First-principles data

r2SCAN run on Pd2Pt5Zr (Fmmm, #69) finished: field gradient Vzz (Zr) = -2.55 ×10²¹ V/m², field gradient's asymmetry (Zr) = 0.43, quadrupole coupling size (Zr) = 10.9 MHz, highest NQR line (Zr) = 3.15 MHz, field gradient Vzz (Pd) = 0.88 ×10²¹ V/m², field gradient's asymmetry (Pd) = 0.34
r2SCAN run on Y4Pt3Sn (Pmm2) finished: field gradient Vzz (Sn) = 3.86 ×10²¹ V/m², field gradient's asymmetry (Sn) = 0.65
r2SCAN run on AuCuNbZn (P4mm, #99) finished: field gradient Vzz (Nb) = 1.99 ×10²¹ V/m², field gradient's asymmetry (Nb) = 0.00, quadrupole coupling size (Nb) = 15.4 MHz, highest NQR line (Nb) = 2.56 MHz, field gradient Vzz (Cu) = 0.32 ×10²¹ V/m², field gradient's asymmetry (Cu) = 0.00
r2SCAN+rVV10 run on InRb3S3 (C2/m, #12) finished: field gradient Vzz (In) = 11.5 ×10²¹ V/m², field gradient's asymmetry (In) = 0.56, quadrupole coupling size (In) = 215 MHz, highest NQR line (In) = 35.0 MHz